{"compound": "Ti3NiZn2", "space_group": "P4mm", "method": "DFT-r2SCAN", "unit cell volume (6 atoms) [Å³]": 87.90}